Ge1 Mg2 P4 Sn1 (I$\bar{4}$) was studied in hybrid DFT (HSE06), where its calculated minimum direct band gap equals 2.24 eV. The (11-20) surface of MgBeSe2 (P3m1) (5.8 Å film) was studied in DFT (r2SCAN), where its surface electron affinity χ equals 2.80 eV. C$_{30}$H$_{2}$F$_{20}$O$_{4}$Pt (P$\bar{1}$) was studied in r²SCAN+rVV10, where its oxygen 2p occupation number per atom equals 4.6, its band center ε_2p − E$_{VBM}$ of occupied O states equals -5.40 eV, its fluorine 2p occupation number per atom equals 5.0 and its band center ε_2p − E$_{VBM}$ of occupied F states equals -7.12 eV. Within r²SCAN+rVV10, C$_{6}$H$_{24}$B$_{2}$CrN$_{2}$ (C2/c) is found to have a formation energy per atom of -0.14 eV per atom. Within r²SCAN+U with independent particles and r²SCAN+U's gap, Cu1 Na4 O3 (Cc) is found to have a difference in optical absorption threshold between polarizations of 0.67 eV, a high-frequency dielectric constant ε$_{∞}$ in the independent-particle approximation of 3.40 and an optical absorption coefficient α at 589 nm of 2.31 per μm. Y5Ru2In (I4/mcm) was studied in DFT (r2SCAN), where its magnitude of the In quadrupole coupling constant equals 15.4 MHz and its highest NQR transition frequency for In equals 2.57 MHz. nickel(III) phosphate (Pnma) was studied in r²SCAN+U (remark: without LO-TO splitting), where its highest Γ-point phonon frequency equals 1041 1/cm. Within MACE-MPA-0 (machine-learned potential), As2 Ba1 Mg1 O1 Sr2 (I4mm) is found to have a volume per atom of 27.2 Å^3/atom. Within PET-MAD-S 1.6 (machine-learned potential), Al3 Ga1 Nb4 Zr4 (Amm2) is found to have a volume per atom of 19.7 Å^3/atom. Within DFT (r2SCAN), Co1 Mg14 Ni1 (Amm2) is found to have a density of states at the Fermi level of 0.33 per eV per atom. IrZn2 (P-62m) was studied in hybrid DFT (HSE06), where its volume per atom equals 14.4 Å^3/atom. Electron transport in cubic barium disilicide was studied in r²SCAN + SOC (remark: The undoped crystal's own electrons and holes change the coefficient by 10 μV/K or more up to 10¹⁹ per cm³ at 300 K, up to 10²⁰ at 600 K and up to 10²¹ at 900 K, and the second set's often at heavier doping and lower temperature too. Those values, of which some even have their sign reversed, hang on the gap, and on giving electrons and holes the same relaxation time. r2SCAN usually makes a gap too narrow. HSE06 gives these bands a gap of 0.36 eV), where its Seebeck coefficient at 900 K and a carrier concentration of 1e+18 cm⁻³ equals 101 μV/K, its Seebeck coefficient at 900 K and a carrier concentration of 1e+19 cm⁻³ equals 95 μV/K, its Seebeck coefficient at 900 K and a carrier concentration of 1e+20 cm⁻³ equals 13 μV/K and its Seebeck coefficient at 900 K and a carrier concentration of 1e+21 cm⁻³ equals -167 μV/K. Within WC, Ni1 Ta3 W2 (P4/mmm) is found to have an average DOS within approximately ±0.2 eV of the Fermi level of 0.955 states/eV per atom. Within DFT (r2SCAN), C2S (C2) is found to have a silicon 3p occupation number per atom of 0.9, a band center ε_3p − E$_{VBM}$ of occupied Si states of -3.74 eV, an oxygen 2p occupation number per atom of 5.3 and a band center ε_2p − E$_{VBM}$ of occupied O states of -2.20 eV. Within r²SCAN with HSE06 band edges, a Li atom occupying a Zn lattice site (LiZn) in B1 Ba1 F1 O3 Zn1 (P$\bar{6}$) (remark: further charges may be stable) is found to have a full width at half maximum of the emission band at 300 K for electron capture at charge 0 of 0.82 eV. In1 La3 (P6$_{3}$/mmc) was studied in DFT (r2SCAN), where its Im ε$_{inter}$ at ħω = 0.5 eV equals 71, its Im ε$_{inter}$ at ħω = 0.75 eV equals 45, its Im ε$_{inter}$ at ħω = 1 eV equals 39, its Im ε$_{inter}$ at ħω = 1.25 eV equals 33, its Im ε$_{inter}$ at ħω = 1.5 eV equals 36 and its Im ε$_{inter}$ at ħω = 2 eV equals 23.